PBEsol run on Cd₃SeTe₂ (P3m1, #156), neutral vacancy on the tellurium sublattice (site 1 of 4), 36-site supercell finished: average displacement of first-nearest-neighbor atoms away from the defect site = -0.462 Å, maximum atomic displacement in the host lattice = 0.886 Å
PBEsol run on ordered Ga₀.₅Al₀.₅N (P4/mmm, #123), neutral vacancy on the nitrogen sublattice (next to 2 Al and 4 Ga), (001)-oriented, in-plane biaxial strain of +0.8%, supercell size 32 atoms finished: average displacement of first-nearest-neighbor atoms away from the defect site = 0.011 Å, maximum atomic displacement in the host lattice = 0.102 Å
r2SCAN run on K2BrCl (P4/mmm), neutral Cl vacancy, 32-atom cell finished: average displacement of first-nearest-neighbor atoms away from the defect site = 0.057 Å, maximum atomic displacement in the host lattice = 0.058 Å